{"formula": "TaO₂(100) (P4₂/mnm) on CuInS₂(103) (I4̄2d)", "xc": "r²SCAN+rVV10 with HSE06 band edges", "remark": "this method failed a lab check: a barrier's change between two metals on one substrate", "electron barrier [eV]": 0.194, "hole barrier [eV]": 0.994}
{"formula": "orthorhombic barium manganese indium sulfide Ba₂MnInS₅", "sg": "Cmc2₁", "xc": "r²SCAN+rVV10", "electrons per atom (filled shells, In 5p)": 1.6, "electrons per atom (filled shells, S 3p)": 5.0, "band centre from the valence band top (filled shells, S 3p) [eV]": -2.05}